Calculated properties

Within r²SCAN, Pu₂Zn₁₇ (R3̄m) is found to have an energy above hull (E_hull) of 0.0 meV per atom, an energy of cohesion of 1.88 eV/atom, a DOS at E_F of 0.39 per eV per atom, a bare Sommerfeld coefficient of 17.5 mJ/(mol K²), a theoretical density of 8.90 g/cm³ and a formation energy with SOC of -0.219 eV/atom.
Ba6Mg2In (Fmmm) was studied in r²SCAN, where its energy above hull (E_hull) equals 15 meV per atom, its energy of cohesion equals 2.18 eV/atom, its DOS at E_F equals 0.88 per eV per atom, its bare Sommerfeld coefficient equals 18.72 mJ/(mol K²) and its theoretical density equals 3.67 g/cm³.
Within r²SCAN, CrPd3Cu (C2/c) is found to have an energy above hull (E_hull) of 23 meV per atom, an energy of cohesion of 4.06 eV/atom, a DOS at E_F of 0.73 per eV per atom, a bare Sommerfeld coefficient of 8.55 mJ/(mol K²) and a theoretical density of 10.19 g/cm³.
Within r²SCAN, Sr6Ag5Zn (Cmmm) is found to have an energy above hull (E_hull) of 60 meV per atom, an energy of cohesion of 2.43 eV/atom, a DOS at E_F of 0.84 per eV per atom, a bare Sommerfeld coefficient of 23.8 mJ/(mol K²) and a theoretical density of 5.29 g/cm³.